Computed values

Q: What does PET-OMat-S (machine-learned potential) give for wurtz-stannite CdCu<sub>2</sub>Se<sub>4</sub>Si (-1% strain applied along the [100] axis)?
A: The lowest optical phonon at the zone centre (negative if imaginary) is 32.32 cm⁻¹.